First-principles data

amorphous Ta0.63Ti0.37O2.315 by r2SCAN+rVV10 (remark: a learned potential made the glass) → average Born effective charge of O -2.58 e, average Born effective charge of Ta 6.40 e, average Born effective charge of Ti 5.19 e
Li2GeWO6 (R3) by r²SCAN → Ge-site Vzz 4.83 ×10²¹ V/m², ηQ(Ge) 0.00, Ge NQCC (absolute value) 22.9 MHz, highest nuclear quadrupole resonance frequency of germanium 3.82 MHz, W-site Vzz 21.8 ×10²¹ V/m², ηQ(W) 0.00
(10-10)-oriented TcFe12 surface (R-3) by r²SCAN → surface energy σ 2.62 J/m²
2H-molybdenum disulphide (P6_3/mmc), Be-on-Mo substitution (BeMo) by DD-RSH-CAM (remark: further charges may be stable) → (−/0) CTL above the VBM 0.40 eV, (−/0) CTL below the CBM 1.07 eV